First-principles data

Q: What does r²SCAN give for SrCaSn3 in Cmcm?
A: The real dielectric function ε_1(633 nm) is -1.5 and the imaginary part of the relative permittivity at 633 nm is 14.